Calculated properties

Task: estimate the PBEsol+DMFT at 600 K with a fixed double counting result for CoNi8Si2 (Immm) (double counting: fixed, bands: pbesol, kelvin: 600).
Answer: smaller of the magnetic-ion shares of the valence and conduction band edge states in DMFT, taken as 0 when no gap exists or a wide band sets it 0.00 %

Q: What does r2SCAN+DMFT at 600 K with a fixed double counting give for Co6Ni6H5 (P-3m1) (double counting: fixed, bands: r2scan, kelvin: 600)?
A: The smaller of the magnetic-ion shares of the valence and conduction band edge states in DMFT, taken as 0 when no gap exists or a wide band sets it is 0.00 %.

Q: What does PBEsol+DMFT at 600 K with a fixed double counting give for L12 NiPd3?
A: The smaller of the magnetic-ion shares of the valence and conduction band edge states in DMFT, taken as 0 when no gap exists or a wide band sets it is 0.00 %.

Q: What does r2SCAN+DMFT at 600 K with a fixed double counting give for Fe2Co3Al (Cmmm)?
A: The smaller of the magnetic-ion shares of the valence and conduction band edge states in DMFT, taken as 0 when no gap exists or a wide band sets it is 0.00 % and the DMFT average long-lived local moment per Fe atom is 2.42 μ_B.

Q: What does r2SCAN+DMFT at 600 K with U = 5.9 eV and a fixed double counting give for V3MoO6 (R3) (u: 5.9, double counting: fixed, kelvin: 600)?
A: The smaller of the magnetic-ion shares of the valence and conduction band edge states in DMFT, taken as 0 when no gap exists or a wide band sets it is 0.00 %.

Q: What does PBEsol+DMFT at 600 K give for Sr7Tc9O27 (P-31m) (double counting: following, bands: pbesol, kelvin: 600)?
A: The smaller of the magnetic-ion shares of the valence and conduction band edge states in DMFT, taken as 0 when no gap exists or a wide band sets it is 0.00 %.

Q: What does r2SCAN+DMFT at 600 K with U = 6.7 eV and a fixed double counting give for Nb2Co (I4/mcm) (u: 6.7, double counting: fixed, bands: r2scan, kelvin: 600)?
A: The smaller of the magnetic-ion shares of the valence and conduction band edge states in DMFT, taken as 0 when no gap exists or a wide band sets it is 0.00 %.

Task: estimate the PBEsol+DMFT at 600 K with J = 0.1 eV and a fixed double counting result for CoPd7S2 (P1) (j: 0.1, double counting: fixed, bands: pbesol, kelvin: 600).
Answer: smaller of the magnetic-ion shares of the valence and conduction band edge states in DMFT, taken as 0 when no gap exists or a wide band sets it 0.00 %